[r2SCAN shifted to the HSE06 gap with spin–orbit coupling] Cs2Pb2Cl5F (space group Amm2): index of refraction for a-polarized light (589 nm) = 2.22, refractive index for 589 nm light polarised parallel to the b-axis = 1.93, nc(589 nm) = 2.15
[r2SCAN shifted to the HSE06 gap with spin–orbit coupling] NaTl2PaSe4 (space group P2/m): n(589 nm) at 28° from the a axis = 2.81, refractive index for 589 nm light polarised parallel to the b-axis = 3.00, principal index of refraction at λ = 589 nm with vibration direction 11° from c = 3.37
[r2SCAN+U+rVV10 shifted to the HSE06 gap] MnNaCl4 (space group C2/c, No. 15): principal index of refraction at λ = 589 nm with vibration direction 24° from c = 1.95, principal refractive index at 589 nm (8° from b) = 1.99, n(589 nm) at 10° from the a axis = 2.14
[r2SCAN+rVV10 shifted to the HSE06 gap] barium ditelluride (space group C2/m, No. 12): refractive index at 589 nm normal to the ab plane = 2.58, refractive index for 589 nm light polarised parallel to the b-axis = 2.62, index of refraction for a-polarized light (589 nm) = 4.28
[r2SCAN+rVV10 shifted to the HSE06 gap] U2S3I2 (space group C2/m, No. 12): refractive index for 589 nm light polarised parallel to the b-axis = 2.77, n(589 nm) at 4° from the a axis = 2.93, n(589 nm) nearly ⊥ ab = 3.38
[r2SCAN shifted to the HSE06 gap] Ag4KF7 (space group Cm, No. 8): principal index of refraction at λ = 589 nm with vibration direction 39° from c = 1.92, n(589 nm) at 29° from the a axis = 3.34, refractive index for 589 nm light polarised parallel to the b-axis = 3.89
[r2SCAN+U+rVV10 shifted to the HSE06 gap] FeMnKCl6 (space group P312, No. 149): ordinary refractive index at 589 nm = 1.99, nc(589 nm) = 1.85
[r2SCAN shifted to the HSE06 gap] SrScCmO4 (space group Cmc2_1, No. 36): index of refraction for a-polarized light (589 nm) = 2.03, refractive index for 589 nm light polarised parallel to the b-axis = 2.09, nc(589 nm) = 2.07
[r2SCAN shifted to the HSE06 gap] Cu2Y2O5 (space group Pna2_1, No. 33): index of refraction for a-polarized light (589 nm) = 2.05, refractive index for 589 nm light polarised parallel to the b-axis = 1.95, nc(589 nm) = 2.04
[r2SCAN+rVV10 shifted to the HSE06 gap] Rb2MnSe2S (space group P-1): principal refractive index at 589 nm (46° from b) = 2.04, n(589 nm) at 11° from the a axis = 1.95, principal index of refraction at λ = 589 nm with vibration direction 38° from c = 2.76
[r2SCAN+U shifted to the HSE06 gap] Ra3MnSn2O9 (space group P-3m1): ordinary refractive index at 589 nm = 2.66, nc(589 nm) = 2.61
[r2SCAN shifted to the HSE06 gap] SrAl2Se4O12 (space group P-1, No. 2): principal refractive index at 589 nm (21° from b) = 1.77, principal index of refraction at λ = 589 nm with vibration direction 17° from c = 1.88, index of refraction for a-polarized light (589 nm) = 1.92
[r2SCAN shifted to the HSE06 gap] Cu3PmS3 (space group R-3, No. 148): ordinary refractive index at 589 nm = 3.19, nc(589 nm) = 3.56
[r2SCAN shifted to the HSE06 gap] Ta2CdSr3O9 (space group C2, No. 5): principal index of refraction at λ = 589 nm with vibration direction 13° from c = 2.02, n(589 nm) at 12° from the a axis = 2.04, refractive index for 589 nm light polarised parallel to the b-axis = 2.04
[r2SCAN+rVV10 shifted to the HSE06 gap] VRbCl6 (space group C2/m, No. 12): index of refraction for a-polarized light (589 nm) = 3.01, refractive index at 589 nm normal to the ab plane = 3.01, refractive index for 589 nm light polarised parallel to the b-axis = 3.22
[r2SCAN+rVV10 shifted to the HSE06 gap] ULi6Se6 (space group R-3m, No. 166): ordinary refractive index at 589 nm = 2.74, nc(589 nm) = 2.66
[r2SCAN+U shifted to the HSE06 gap] NiMg6CaO8 (space group P4/mmm, No. 123): ordinary refractive index at 589 nm = 1.80, nc(589 nm) = 1.77
[r2SCAN shifted to the HSE06 gap] TaNb3(PO4)6 (space group R3): ordinary refractive index at 589 nm = 1.65, nc(589 nm) = 1.19
[r2SCAN shifted to the HSE06 gap with spin–orbit coupling] iodosyl trifluoride (space group P2_12_12_1, No. 19): index of refraction for a-polarized light (589 nm) = 1.83, refractive index for 589 nm light polarised parallel to the b-axis = 1.79, nc(589 nm) = 1.89
[r2SCAN shifted to the HSE06 gap] Na2VO6P (space group P2_1/c, No. 14): refractive index for 589 nm light polarised parallel to the b-axis = 1.71, n(589 nm) at 12° from the a axis = 1.72, principal index of refraction at λ = 589 nm with vibration direction 41° from c = 1.76
[r2SCAN shifted to the HSE06 gap] K2PtC2O6 (space group C2/m, No. 12): principal index of refraction at λ = 589 nm with vibration direction 12° from c = 1.63, n(589 nm) at 14° from the a axis = 1.71, refractive index for 589 nm light polarised parallel to the b-axis = 1.82
[r2SCAN+rVV10 shifted to the HSE06 gap] Bi2BaTe4 (space group Cmcm, No. 63): index of refraction for a-polarized light (589 nm) = 5.83, refractive index for 589 nm light polarised parallel to the b-axis = 5.46, nc(589 nm) = 5.44
[r2SCAN shifted to the HSE06 gap] AgCrTiS4 (space group I212121): index of refraction for a-polarized light (589 nm) = 3.22, refractive index for 589 nm light polarised parallel to the b-axis = 3.12, nc(589 nm) = 3.36
[r2SCAN shifted to the HSE06 gap] RuLi4H6 (space group R-3c, No. 167): ordinary refractive index at 589 nm = 2.05, nc(589 nm) = 2.08